{"compound": "triclinic HfZrO4 (001) on top of bcc Nb (100)", "method": "r2SCAN+rVV10", "remark": "an idealized interface; this method failed its lab check", "inverse interface capacitance with frozen ions [m²/F]": -2.4, "added equivalent oxide thickness with frozen ions [Å]": -0.8}
{"compound": "I-42m Zr3GeO8(001) on Fm-3m Cu(100)", "method": "r2SCAN+rVV10", "remark": "an idealized interface; this method failed its lab check", "inverse interface capacitance with frozen ions [m²/F]": -0.5, "added equivalent oxide thickness with frozen ions [Å]": -0.2}